DFT results

crystal & symmetry & theory & result \\
\hline
MnBPO4(OH)2 & P3_121, #152 & r²SCAN+U & effective hole mass parallel to the ab plane 44 m_e; m_h* along c 32 m_e \\
Ag2NiScF7 & Imm2, #44 & r²SCAN+U & m_h* along c 14 m_e; m_h* along a 17 m_e; effective hole mass parallel to b 21 m_e \\